Simulation summary

Boltzmann equation in PET-MAD, on a structure that the potential relaxed and DFT didn't gives Cs$_2$RbAg$_2$GaS$_4$ in P2$_1$/c, monoclinic (temperature: 300) a MLIP-BTE ⟨κ$_{lat}$⟩ at room temperature of 0.27 W/mK, a BTE-calculated κ$_{latt}$ in the direction of easiest heat flow at room temperature (ML interatomic potential) of 0.31 W/mK, a phonon thermal conductivity κ$_{ph}$ in the direction where it is lowest, from the Boltzmann equation with an ML potential at room temperature of 0.22 W/mK, a κ$_L$ anisotropy (max/min) at room temperature from the phonon BTE with an ML potential of 1.39, a mean phonon thermal conductivity κ$_{ph}$ at room temperature for isotopically pure material (Boltzmann transport, machine-learned force field) of 0.27 W/mK and a mean relative phonon linewidth at room temperature (BTE, machine-learning potential) of 5.27 %.
Boltzmann equation in PET-OMat, on a structure that the potential relaxed and DFT didn't predicts that CsAgThS$_3$ in Cmcm, orthorhombic (temperature: 300) has a MLIP-BTE ⟨κ$_{lat}$⟩ at room temperature of 1.34 W/mK, a BTE-calculated κ$_{latt}$ in the direction of easiest heat flow at room temperature (ML interatomic potential) of 2.23 W/mK, a phonon thermal conductivity κ$_{ph}$ in the direction where it is lowest, from the Boltzmann equation with an ML potential at room temperature of 0.38 W/mK, a κ$_L$ anisotropy (max/min) at room temperature from the phonon BTE with an ML potential of 5.81, a mean phonon thermal conductivity κ$_{ph}$ at room temperature for isotopically pure material (Boltzmann transport, machine-learned force field) of 1.35 W/mK and a mean relative phonon linewidth at room temperature (BTE, machine-learning potential) of 3.11 %.